DFT results

* indium monoantimonide-I: revTPSS unit-cell volume 281.3 Å³, number of atoms in the cell 8, volume per atom 35.16 Å³
* rhombohedral MoLu6O12: PBEsol unit-cell volume (hexagonal axes, Z = 3) 718.8 Å³